Calculated properties

Q: What does r2SCAN, from the Fermi surface give for LaYIn6 (P4/mmm)?
A: The mean plasma frequency is 5.78 eV.

Task: estimate the r2SCAN, from the Fermi surface result for Mn$_{2}$Ni (#139).
Answer: mean plasma frequency 4.79 eV